| formula | symmetry | case | functional | remark | result |
|---|---|---|---|---|---|
| MnSc$_{2}$SnO$_{6}$ | R3 | - | r²SCAN+U and HSE06 | - | ω$_{LO}$,max 707 cm-1 |
| RbC4O2N2H3S | C2/m | - | HSE06 | - | theoretical bandgap energy 3.97 eV |
| a-GeTe (atomic ratio Ge:Te = 28:72) | - | - | r²SCAN+rVV10 | a learned potential made the glass; its conductivities tend to be high | κ$_{min}$ (Cahill-Pohl, 300 K) 0.24 W/m·K; Cahill–Pohl κ$_{min}$(T → ∞) 0.25 W/m·K; longitudinal sound speed c$_{L}$ 2.26 km/s; v$_{T}$ 1.22 km/s |
| a-AlN | - | C at an interstitial site (C$_\text{i}$), mean of the sampled sites, Fermi energy at the valence band edge, relative to graphitic carbon | r²SCAN | the same calculation in HSE06 failed its lab check in oxides; a learned potential made the glass | formation energy in charge state +3 1.30 eV; formation energy in charge state +2 0.80 eV; formation energy in charge state +1 2.05 eV; formation energy in charge state 0 3.28 eV; formation energy in charge state -1 4.97 eV; formation energy in charge state -2 6.99 eV |